| Formula | Symmetry | Theory | F adsorption energy (r2SCAN) [eV] |
|---|---|---|---|
| (114)-oriented Al$_5$Ag$_2$Ti surface | I4/mmm | r²SCAN | -1.52 |